First-principles data

| compound | method | remark | energy per cation relative to the crystalline oxide [eV] |
|---|---|---|---|
| a-SiO₂/largely crystalline HfO₂ stack with a dipole layer of PO_x | DFT-r2SCAN | a learned potential made the glass | -0.727 |